Simulation summary

tetragonal La2CsI5 in No. 140 was studied in r2SCAN+rVV10, where its magnetic moment per formula unit equals 0.00 μB.
monoclinic Al2PtCo in No. 4 was studied in PBEsol (remark: another spin order may be lower), where its magnetic moment per formula unit equals 0.60 μB.
Within r2SCAN, rhombohedral InS in No. 160 is found to have a magnetic moment per formula unit of 0.00 μB.
Within r2SCAN+rVV10, orthorhombic AlBiSe3 in No. 40 is found to have a magnetic moment per formula unit of 0.00 μB.
Within r2SCAN, orthorhombic GeIrO4 in No. 65 (remark: the magnetic order is undecided) is found to have a magnetic moment per formula unit of 0.00 μB.
Within PBE, monoclinic Sn2CoFe in No. 10 (remark: other calculations of this phase find no net moment) is found to have a magnetic moment per formula unit of 1.54 μB.
Tl8ZnSn7P8S32 in P1 was studied in HSEsol, where its magnetic moment per formula unit equals 0.00 μB.
Within r2SCAN, B2 GaRu in No. 221 is found to have a magnetic moment per formula unit of 0.00 μB.
CoOF in P41212 was studied in HSE06 (remark: not the ground state), where its magnetic moment per formula unit equals 2.00 μB.
Cs2Zr9Ru12Al5Sb2 in P-4m2 was studied in r2SCAN, where its magnetic moment per formula unit equals 0.00 μB.
Within PBE, cubic IrRhTi6 in No. 200 is found to have a magnetic moment per formula unit of 0.00 μB.
NiAs-type CrTe in P63/mmc was studied in r2SCAN, where its magnetic moment per formula unit equals 3.95 μB.
orthorhombic CoFe2 in No. 63 was studied in PBEsol, where its magnetic moment per formula unit equals 6.74 μB.
tetragonal Co2GdSi2 in No. 139 was studied in r2SCAN, where its magnetic moment per formula unit equals 0.00 μB.
orthorhombic AuCsO in No. 62 was studied in r2SCAN+rVV10, where its magnetic moment per formula unit equals 0.00 μB.
monoclinic Co2Ta3B3Te in No. 12 was studied in r2SCAN+rVV10, where its magnetic moment per formula unit equals 0.00 μB.
Sc2V3O8 in C2/m was studied in PBEsol (remark: other calculations of this phase find no net moment), where its magnetic moment per formula unit equals 4.90 μB.
orthorhombic BiErO3 in No. 62 was studied in HSE06 (remark: 4f moments left out), where its magnetic moment per formula unit equals 0.00 μB.
tetragonal IrOsThSiP in No. 129 was studied in r2SCAN, where its magnetic moment per formula unit equals 0.00 μB.
Within GAM, Mg2NiGaO6 in R3 (remark: another spin order may be lower) is found to have a magnetic moment per formula unit of 1.0 μB.
Y2MnRu5B2 in P4/mbm was studied in r2SCAN, where its magnetic moment per formula unit equals 2.25 μB.
Within HSE06, triclinic W4Ba11O23 in No. 1 is found to have a magnetic moment per formula unit of 0.00 μB.
Within r2SCAN, Hf2Zr5B4N4 in R-3m is found to have a magnetic moment per formula unit of 0.00 μB.
cubic GaMn3 in No. 225 was studied in LDA (remark: not the ground state), where its magnetic moment per formula unit equals 6.39 μB.